Within DFT-r2SCAN, monoclinic Pd8BBi2 (space group No. 12) is found to have an interband ε2 (0.5 eV) of 79, an interband ε2 (0.75 eV) of 49, an interband ε2 (1 eV) of 41, an interband ε2 (1.25 eV) of 31, an interband ε2 (1.5 eV) of 23 and an interband ε2 (2 eV) of 16.
tetragonal Ti-Cr-Ni compound Ti2CrNi9 (space group No. 123) was studied in DFT-r2SCAN, where its interband ε2 (3 eV) equals 22 and its interband ε2 (5 eV) equals 7.9.
tetragonal Y-Hg-Pb compound YHgPb2 (space group No. 123) was studied in DFT-r2SCAN, where its interband ε2 (3 eV) equals 11 and its interband ε2 (5 eV) equals 5.8.
tetragonal Nb-Fe compound Nb3Fe2 (space group No. 123) was studied in DFT-r2SCAN, where its interband ε2 (3 eV) equals 20 and its interband ε2 (5 eV) equals 14.
BaYTl2 (space group P4/mmm) was studied in DFT-r2SCAN, where its interband ε2 (3 eV) equals 9.4 and its interband ε2 (5 eV) equals 6.5.
Within DFT-r2SCAN, Ti3IrC (space group Imma) is found to have an interband ε2 (0.5 eV) of 40, an interband ε2 (0.75 eV) of 24, an interband ε2 (1 eV) of 27, an interband ε2 (1.25 eV) of 32, an interband ε2 (1.5 eV) of 24 and an interband ε2 (2 eV) of 19.
Within DFT-r2SCAN, Ca3NiIn3Si2 (space group P-62m) is found to have an interband ε2 (0.5 eV) of 13, an interband ε2 (0.75 eV) of 16, an interband ε2 (1 eV) of 24, an interband ε2 (1.25 eV) of 30, an interband ε2 (1.5 eV) of 28 and an interband ε2 (2 eV) of 26.
tetragonal Pt-Bi compound PtBi4 (space group No. 88) was studied in r²SCAN+rVV10, where its interband ε2 (0.5 eV) equals 131, its interband ε2 (0.75 eV) equals 80, its interband ε2 (1 eV) equals 55, its interband ε2 (1.25 eV) equals 44, its interband ε2 (1.5 eV) equals 34 and its interband ε2 (2 eV) equals 24.
Within r²SCAN+rVV10, orthorhombic Sc-Hf-Bi compound Sc3HfBi4 (space group No. 65) is found to have an interband ε2 (0.5 eV) of 9.4, an interband ε2 (0.75 eV) of 12, an interband ε2 (1 eV) of 11, an interband ε2 (1.25 eV) of 13, an interband ε2 (1.5 eV) of 14 and an interband ε2 (2 eV) of 17.
tetragonal La-Sc-Ag compound LaSc2Ag (space group No. 99) was studied in DFT-r2SCAN, where its interband ε2 (0.5 eV) equals 83, its interband ε2 (0.75 eV) equals 48, its interband ε2 (1 eV) equals 47, its interband ε2 (1.25 eV) equals 34, its interband ε2 (1.5 eV) equals 26 and its interband ε2 (2 eV) equals 17.
Within DFT-r2SCAN, tetragonal Ca-Rh-Sn compound Ca2Rh2Sn (space group No. 127) is found to have an interband ε2 (0.5 eV) of 43, an interband ε2 (0.75 eV) of 23, an interband ε2 (1 eV) of 19, an interband ε2 (1.25 eV) of 22, an interband ε2 (1.5 eV) of 19 and an interband ε2 (2 eV) of 15.
Within DFT-r2SCAN, monoclinic palladium titanium sulfide PdTi6S12 (space group No. 12) is found to have an interband ε2 (0.5 eV) of 20, an interband ε2 (0.75 eV) of 18, an interband ε2 (1 eV) of 14, an interband ε2 (1.25 eV) of 11, an interband ε2 (1.5 eV) of 11 and an interband ε2 (2 eV) of 13.
tetragonal Rb-In-Bi compound Rb2In7Bi (space group No. 115) was studied in DFT-r2SCAN, where its interband ε2 (0.5 eV) equals 45, its interband ε2 (0.75 eV) equals 25, its interband ε2 (1 eV) equals 21, its interband ε2 (1.25 eV) equals 19, its interband ε2 (1.5 eV) equals 15 and its interband ε2 (2 eV) equals 20.
Within DFT-r2SCAN, hexagonal Ca-Pd-Au compound CaPd3Au2 (space group No. 191) is found to have an interband ε2 (0.5 eV) of 41, an interband ε2 (0.75 eV) of 24, an interband ε2 (1 eV) of 27, an interband ε2 (1.25 eV) of 28, an interband ε2 (1.5 eV) of 27 and an interband ε2 (2 eV) of 18.
Within DFT-r2SCAN, tetragonal barium rhodium oxide Ba4RhO6 (space group No. 139) is found to have an interband ε2 (0.5 eV) of 0.05, an interband ε2 (0.75 eV) of 0.02, an interband ε2 (1 eV) of 0.17, an interband ε2 (1.25 eV) of 0.91, an interband ε2 (1.5 eV) of 1.6 and an interband ε2 (2 eV) of 2.2.
monoclinic Ba-Au-In compound Ba2AuIn2 (space group No. 12) was studied in DFT-r2SCAN, where its interband ε2 (0.5 eV) equals 51, its interband ε2 (0.75 eV) equals 27, its interband ε2 (1 eV) equals 20, its interband ε2 (1.25 eV) equals 18, its interband ε2 (1.5 eV) equals 16 and its interband ε2 (2 eV) equals 11.